First-principles data

crystal; theory; dopant binding energy EB [meV]; root-mean-square radius [nm]; dopant freeze-out temperature [K]
silicon containing 3.5×10¹⁴ phosphorus atoms/cm³; VASP (PBEsol); 36.6; 3.11; 53.2